Simulation summary

a Sc3RuC4(2 0 -1) slab (No. 12) (outermost layer a half layer of Sc, subsurface 2 C, Sc and Ru) was studied in DFT (r2SCAN), where its surface energy per unit area equals 2.30 J/m².

a CdIn2Zr2S8(1 1 0) slab (No. 44) was studied in DFT (r2SCAN), where its surface energy per unit area equals 0.31 J/m².